Calculated properties

At the DFT-r2SCAN level, ordered CaAg2Ga0.5Al1.5 [#115] shows a L* of 91, a colour parameter a* of -4, a b* (CIELAB color) of 9 and a CIE 1976 a,b chroma of 10.

At the HSE06 + SOC level, In0.1875Ga0.8125As0.0625Sb0.9375/In0.1875Al0.8125As0.1875Sb0.8125 on GaSb(001) shows a conduction-band edge of In0.1875Al0.8125As0.1875Sb0.8125 above that of In0.1875Ga0.8125As0.0625Sb0.9375 of 0.619 eV, a valence-band edge of In0.1875Ga0.8125As0.0625Sb0.9375 above that of In0.1875Al0.8125As0.1875Sb0.8125 of 0.457 eV, a calculated band gap of In0.1875Ga0.8125As0.0625Sb0.9375 of 0.380 eV and a calculated band gap of In0.1875Al0.8125As0.1875Sb0.8125 of 1.46 eV.